Simulation summary

Compound, Symmetry, System, Method, Result, experiment
potassium copper sulfide K3CuS2, R-3c, at 300 K, r2SCAN+rVV10, phonon thermal conductivity (κph) 1.9 W/mK; isotopically pure κph 1.9 W/mK; κL at 100 nm grain size 1.4 W/mK; phonon thermal diffusivity 1.4 mm²/s; isochoric heat capacity per unit volume 1.32 MJ/(m³ K); heat-capacity-weighted anharmonic phonon linewidth as a percentage of frequency 3.1, -
stannite-type FeCu2GeS4, -, at 300 K, r2SCAN, κL along a 9.4 W/mK; b-axis lattice thermal conductivity 9.4 W/mK; c-axis phonon thermal conductivity kph 9.1 W/mK, -
CaAs2O6, P-31m, at 600 K, r2SCAN, κL along a 10 W/mK; b-axis lattice thermal conductivity 10 W/mK; c-axis phonon thermal conductivity kph 3.7 W/mK, -
SmPS4, I4_1/acd, at 300 K, r2SCAN, κL along a 1.9 W/mK; b-axis lattice thermal conductivity 1.9 W/mK; c-axis phonon thermal conductivity kph 2.0 W/mK, -
Cr2Sr3Ge3O12, Ia-3d, at 600 K, r2SCAN+U, phonon thermal conductivity (κph) 4.5 W/mK; isotopically pure κph 4.7 W/mK; κL at 100 nm grain size 3.1 W/mK; phonon thermal diffusivity 1.5 mm²/s; isochoric heat capacity per unit volume 3.07 MJ/(m³ K); heat-capacity-weighted anharmonic phonon linewidth as a percentage of frequency 2.4, -
strontium samarium rhodium oxide Sr3SmRhO6, R-3c, at 300 K, r2SCAN, phonon thermal conductivity (κph) 4.8 W/mK; isotopically pure κph 4.8 W/mK; κL at 100 nm grain size 3.5 W/mK; phonon thermal diffusivity 2.0 mm²/s; isochoric heat capacity per unit volume 2.40 MJ/(m³ K); heat-capacity-weighted anharmonic phonon linewidth as a percentage of frequency 1.9, -
Cd2SeS, P3m1, at 300 K, r2SCAN+rVV10, phonon thermal conductivity (κph) 6.4 W/mK; isotopically pure κph 6.5 W/mK; κL at 100 nm grain size 3.3 W/mK; phonon thermal diffusivity 4.3 mm²/s; isochoric heat capacity per unit volume 1.47 MJ/(m³ K); heat-capacity-weighted anharmonic phonon linewidth as a percentage of frequency 1.9, -
Bi2Te3 (bismuth telluride), R3m, at 300 K, r2SCAN+rVV10, phonon thermal conductivity (κph) 1.7 W/mK; isotopically pure κph 1.7 W/mK; κL at 100 nm grain size 1.0 W/mK; phonon thermal diffusivity 1.5 mm²/s; isochoric heat capacity per unit volume 1.15 MJ/(m³ K); heat-capacity-weighted anharmonic phonon linewidth as a percentage of frequency 2.7, "Bi2Te3 (trigonal, R-3m): thermal conductivity = 3 W/(m K) (polycrystal, 298 K)"
Na2Si2O5 (sodium disilicate), P2_1/c, at 300 K, r2SCAN, κL along a 4.4 W/mK; b-axis lattice thermal conductivity 5.1 W/mK; c-axis phonon thermal conductivity kph 2.2 W/mK, -
ZrCuSiAs-type MnLaAsO, P4/nmm, at 300 K, r2SCAN, phonon thermal conductivity (κph) 11 W/mK; isotopically pure κph 11 W/mK; κL at 100 nm grain size 6.5 W/mK; phonon thermal diffusivity 5.5 mm²/s; isochoric heat capacity per unit volume 1.95 MJ/(m³ K); heat-capacity-weighted anharmonic phonon linewidth as a percentage of frequency 1.1, -
magnesium manganese oxide Mg2MnO4, P4_122, at 600 K, r2SCAN+U, phonon thermal conductivity (κph) 11 W/mK; isotopically pure κph 11 W/mK; κL at 100 nm grain size 7.3 W/mK; phonon thermal diffusivity 3.1 mm²/s; isochoric heat capacity per unit volume 3.68 MJ/(m³ K); heat-capacity-weighted anharmonic phonon linewidth as a percentage of frequency 1.6, -
Cs4USe5, I4, at 300 K, r2SCAN+rVV10, κL along a 0.49 W/mK; b-axis lattice thermal conductivity 0.49 W/mK; c-axis phonon thermal conductivity kph 0.69 W/mK, -